First-principles data

Calculations on Tl3InF6 [#225] with r²SCAN (remark: has imaginary modes) yield a maximum imaginary frequency in the phonon spectrum (given as negative) of -103 1/cm and an upper limit of the phonon spectrum of 515 1/cm. Calculations on Ag4AlF7 [#12] with r²SCAN (remark: has imaginary modes) yield a maximum imaginary frequency in the phonon spectrum (given as negative) of -24 1/cm, an upper limit of the phonon spectrum of 684 1/cm and a frequency of the highest longitudinal optical (LO) mode at the Γ point of 684 1/cm. Calculations on ZrNbO4 [#109] with r²SCAN (remark: has imaginary modes) yield a maximum imaginary frequency in the phonon spectrum (given as negative) of -356 1/cm. Calculations on Ba2CaGa2O6 [#139] with r²SCAN (remark: has imaginary modes) yield a maximum imaginary frequency in the phonon spectrum (given as negative) of -80 1/cm, an upper limit of the phonon spectrum of 658 1/cm and a frequency of the highest longitudinal optical (LO) mode at the Γ point of 604 1/cm. Calculations on β-Na2U2O7 with r²SCAN (remark: has imaginary modes) yield a maximum imaginary frequency in the phonon spectrum (given as negative) of -28 1/cm, an upper limit of the phonon spectrum of 888 1/cm and a frequency of the highest longitudinal optical (LO) mode at the Γ point of 885 1/cm. With r²SCAN, we obtain for Nd3TaO7 [#63] (remark: has imaginary modes) a maximum imaginary frequency in the phonon spectrum (given as negative) of -75 1/cm and an upper limit of the phonon spectrum of 873 1/cm. With r²SCAN, we obtain for SrZn3(CO3)4 [#155] (remark: has imaginary modes) a maximum imaginary frequency in the phonon spectrum (given as negative) of -46 1/cm, an upper limit of the phonon spectrum of 1603 1/cm and a frequency of the highest longitudinal optical (LO) mode at the Γ point of 1603 1/cm. With r²SCAN, we obtain for La3TeO7 [#63] (remark: has imaginary modes) a maximum imaginary frequency in the phonon spectrum (given as negative) of -611 1/cm. With r²SCAN, we obtain for orthorhombic PtSi [Pnma] (remark: has imaginary modes) a maximum imaginary frequency in the phonon spectrum (given as negative) of -29 1/cm and an upper limit of the phonon spectrum of 420 1/cm. Calculations on BaSr2TeO6 [P21/c] with r²SCAN (remark: has imaginary modes) yield a maximum imaginary frequency in the phonon spectrum (given as negative) of -75 1/cm, an upper limit of the phonon spectrum of 695 1/cm and a frequency of the highest longitudinal optical (LO) mode at the Γ point of 695 1/cm. With r2SCAN+U, we obtain for MnCrTiO6 [#102] (remark: has imaginary modes) a maximum imaginary frequency in the phonon spectrum (given as negative) of -163 1/cm. Calculations on BiAlF6 [R-3] with r²SCAN (remark: has imaginary modes) yield a maximum imaginary frequency in the phonon spectrum (given as negative) of -36 1/cm, an upper limit of the phonon spectrum of 695 1/cm and a frequency of the highest longitudinal optical (LO) mode at the Γ point of 692 1/cm.